| Formula | Symmetry | Method | Result |
|---|---|---|---|
| MoN$_2$V | P4/mmm | GGA-PBEsol | unit cell volume (4 atoms) 37.02 Å³ |
| LiRhSc$_2$ | Fm$\bar{3}$m | WC | volume of the unit cell (Z = 4) 274.6 Å³ |
| Cs$_2$LiS$_4$Sb | C2 | r²SCAN | cell volume V (Z = 2) 531.4 Å³; volume per atom 33.21 Å³ |
| ordered Ga$_{0.4}$Al$_{0.6}$As$_{0.6}$Sb$_{0.4}$ | Imm2 | PET-MAD-S 1.6 (machine-learned potential) | unit cell volume (20 atoms) 507.1 Å³ |
| KSr2Ga6 | P6/mmm | r²SCAN | unit cell volume 239.2 Å³; number of atoms in the cell 9 |
| α-Cl$_9$Cs$_3$Sb$_2$ | P$\bar{3}$m1 | r2SCAN+rVV10 | cell volume V 449.5 Å³; number of atoms in the cell 14; volume per atom 32.11 Å³ |
| Al7PSb6 | I-4m2 | GGA-PBEsol | volume of the conventional unit cell (Z = 2) 781.1 Å³ |
| Lu$_2$O$_6$U | Immm | r²SCAN | volume of the conventional unit cell (Z = 2) 216.5 Å³ |
| BaMg$_2$O$_3$ | Immm | GGA-PBEsol | unit cell volume (12 atoms) 157.0 Å³ |
| Zn3SSe2 | P3m1 | r²SCAN | volume of the unit cell 260.0 Å³; number of atoms in the cell 12 |
| Rh | Fm-3m | r²SCAN | volume of the unit cell 55.07 Å³; number of atoms in the cell 4 |
| Hg4Al2GeTe5Br8 | I-4 | r2SCAN+rVV10 | cell volume (40 atoms) 1256 Å³ |
| BrCaSbZn | P$\bar{3}$m1 | r²SCAN | cell volume V (8 atoms) 232.2 Å³; volume per atom 29.03 Å³ |
| BrFY | R$\bar{3}$m | optB86b-vdW | unit-cell volume (hexagonal axes) 396.7 Å³; number of atoms in the cell 18 |
| Hf$_5$Sn$_3$ | P6$_3$/mcm | PBE0 | cell volume V (16 atoms) 349.3 Å³ |
| CaCl$_2$Cs$_2$I$_2$ | I4/mmm | r2SCAN+D3(BJ) | unit-cell volume 562.6 Å³; number of formula units Z 2 |
| Ag$_{12}$SbSn$_3$ | Pmm2 | PET-OMat-S (machine-learned potential) | unit cell volume (16 atoms) 312.8 Å³ |
| AgIn$_{31}$S$_{16}$Sn$_{16}$ | P2 | r2SCAN+rVV10 | volume of the unit cell 1934 Å³; number of formula units Z 1; volume per atom 30.22 Å³ |
| ordered Ba$_{0.5}$Sr$_{0.5}$Ti$_{0.5}$Zr$_{0.5}$O$_3$ | F$\bar{4}$3m | rigid-ion Morse (force field) | cell volume V 537.5 Å³; number of atoms in the cell 40 |
| CuPd$_2$Pt$_3$ | P$\bar{3}$m1 | EAM (force field) | volume of the unit cell (6 atoms) 84.91 Å³; volume per atom 14.15 Å³ |
| double perovskite MgO$_6$Sr$_2$W | I4/m | r²SCAN | unit-cell volume 247.2 Å³; number of formula units Z 2; volume per atom 12.36 Å³ |
| rhombohedral CNi$_3$ | - | r²SCAN | volume of the conventional unit cell (hexagonal axes, Z = 6) 230.0 Å³ |
| Mg2GaAl3O8 | R3m | r²SCAN | conventional cell volume (hexagonal axes, 42 atoms) 401.2 Å³; volume per atom 9.552 Å³ |
| Ga$_4$S$_2$Se$_3$ | C2/m | HSE | unit cell volume 366.8 Å³; number of atoms in the cell 18; volume per atom 20.38 Å³ |